hafnium oxide (P2₁2₁2, no. 18) by r2SCAN -> D_calc 10.72 g/cm3, decomposition energy (negative if stable) 81 meV/atom, cohesive energy per atom 7.74 eV per atom [measured: HfO2 (phase not stated): cohesive energy = 7.815 eV per atom (heats of formation); HfO2 (tetragonal, P42/nmc): density = 10010 kg/m³]
MgNiH₄ (Cmcm, no. 63) by the learned potential PET-OMATPES, at its own relaxed structure and not DFT's -> equilibrium volume predicted by a machine-learned interatomic potential 7.26 Å³ per atom, MLFF-predicted E_form after MLFF relaxation -0.149 eV per atom, MLIP energy above competing phases (MLIP-relaxed structures) 27 meV/atom
AgIBr (P-1) by r2SCAN -> transparency bandwidth above the lowest plasmon energy 1.51 eV, width of the photon-energy range with indefinite permittivity 1.74 eV, C* (CIE L*C*h) 22, L* 70, a* -2, color coordinate b* 21
Ru₂TaSb (I4/mmm, no. 139), along: 0 0 1 by r2SCAN -> critical tensile strain ε_c at peak stress 48 %
half-Heusler titanium cobalt antimonide, P = 4 GPa by B3LYP -> calculated energy gap 2.04 eV
Hg₂SeS (P4̄m2, no. 115) by PBEsol -> compression modulus 55 GPa
NaTlS₂O₆ (R3m, no. 160) by HSE06 -> calculated direct gap E_g^dir 5.79 eV
SiGe (P-3m1) by PBEsol -> compression modulus 81 GPa
TiWSi (P3m1) by PBEsol -> average volume per atom 15.6 Å³ per atom
Bi₂AlO₂F₅ (C2/m, no. 12) by r2SCAN -> magnetic moment 0.00 μB/atom
B1 calcium oxide, ε_biax = +3.6% in the (001) plane by HSE06 -> calculated energy gap 5.04 eV [measured: unstrained CaO (Fm-3m): band gap = 6.9 eV (direct, from optical data)]
AuCu3-type YIn3 (Pm-3m) by PET-MAD-S 1.6 (machine-learned potential) -> polycrystalline P-wave velocity 3.486 km s⁻¹, polycrystalline shear wave velocity 1.911 km s⁻¹, elastic-constant Debye temperature T_D 218.3 K
2H-tin disulfide by PET-OMAD-S+D3(BJ) (machine-learned potential) -> Voigt–Reuss–Hill shear modulus 25.97 GPa, Young's modulus (Voigt–Reuss–Hill average) 65.15 GPa, energy relative to the Fd3̄m phase -6.75 meV/atom
Ge₃As₂Te₃ (R3m, no. 160) by r2SCAN+D4 -> D_calc 5.95 g/cm3, DOS(E_F) 0.031 per eV per atom
Ca in 10 nm of Ga19In17N36 by VASP (PBE+U) -> defect level position above E_v 0.4879 eV, electron capture barrier 0.359 eV, base-10 logarithm of the SRH lifetime τ_SRH -5.28 s, common logarithm of the IQE at 10 amperes per square centimeter 1.90 %
K₃BAs₂ (C2/c, no. 15) by r2SCAN+rVV10 -> average volume per atom 31.6 Å³ per atom
PbAlB₂O₅F (Pmn2₁, no. 31) by r2SCAN -> D_calc 5.13 g/cm3, decomposition energy (negative if stable) 45 meV/atom, cohesive energy per atom 6.02 eV per atom
SnSe, doped with 10^20 cm⁻³ Na, grown at 610 °C with anion share 1 by our DFT code (r2SCAN) -> log₁₀ of the free-hole density n_h in cm⁻³ 20.31, base-10 logarithm of the compensating charge per cubic centimeter 15.53, supersaturation expressed as a chemical potential difference -0.182 eV
hexagonal close-packed magnesium, ε_biax = +1.5% in the (0001) plane by PBEsol (remark: doubtful) -> lowest optical phonon frequency at Γ (imaginary shown as negative) 129.7 cm⁻¹
Ba3Lu2MoO9 (P-3m1) by HSE06 -> calculated energy gap 3.09 eV
Y₂SiI₂ (R3̄m, no. 166) by rev-vdW-DF2 -> D_calc 4.81 g/cm3, decomposition energy (negative if stable) -18 meV/atom, DOS(E_F) 0.10 per eV per atom
Hg₂Sb₃Cl (C2/c, no. 15) by r2SCAN+rVV10 -> heat of formation -0.23 eV per atom
InSn₄ (Cmmm, no. 65), wavelength: 532, thickness: 10 by PBEsol, from the optical spectrum -> Drude plasma energy ħω_p 9.14 eV
LaSi₂Ge₂ (P3̄m1, no. 164) by PBEsol -> D_calc 5.369 g/cm3, mean nearest-neighbour (NN) spacing 2.574 angstrom, unit-cell edge length a 4.364 angstrom, cell parameter along the c axis 6.384 angstrom, Si-site bond length averaged over the 4 nearest neighbours 2.510 angstrom